DFT results

tetragonal zircon BiVO4 (I41/amd) was studied in HSE06 hybrid DFT, where its computed band gap equals 3.87 eV.
Within HSE06 hybrid DFT, FrCu3S2 (P-3m1) is found to have a computed band gap of 2.65 eV.
Within HSE06 hybrid DFT, AcPtI (P-3m1) is found to have a computed band gap of 0.95 eV.
Within HSE06 hybrid DFT, WNiEuSrO6 (F-43m, no. 216) is found to have a computed band gap of 1.83 eV.